First-principles data

formula, symmetry, functional, total magnetic moment [μB per formula unit]
tetragonal Zr2MoCo, P4/mmm, r2SCAN, 0.00
hexagonal Pt2CdBi, P-6m2, r2SCAN, 0.00
orthorhombic K2PtP, Cmcm, r2SCAN+rVV10, 0.49
triclinic Ra2BaCoO4(O2), P-1, r2SCAN+U, 0.00